DFT results

- Sr3Al4 in Immm, No. 71: r2SCAN volume of the conventional unit cell (Z = 2) 439.9 Å³, volume per atom 31.42 Å³
- ZrMoN2 in R-3m: PET-OMat-S (machine-learned potential) cell volume V (hexagonal axes) 132.2 Å³, number of formula units Z 3
- Tl2Ca2O5 in C2/m, No. 12: r2SCAN volume of the conventional unit cell 510.5 Å³, number of formula units Z 4, volume per atom 14.18 Å³
- Ta6WC7 in C2/m, No. 12: MACE-MPA-0 (machine-learned potential) unit cell volume 310.3 Å³, number of formula units Z 2
- La5RuSn2 in Pbam, No. 55: PET-OMat-S (machine-learned potential) cell volume V (Z = 2) 514.7 Å³
- InAl3P2Sb2 in P-4m2: LDA volume of the unit cell 204.0 Å³, number of formula units Z 1, volume per atom 25.50 Å³
- K2HgSnTe4 in I-42m, No. 121: r2SCAN+rVV10 unit cell volume (Z = 2) 540.0 Å³, volume per atom 33.75 Å³
- Ti3Pd3Ge2Si in P-62m, No. 189: r2SCAN-L volume of the conventional unit cell 138.7 Å³, number of atoms in the cell 9, volume per atom 15.41 Å³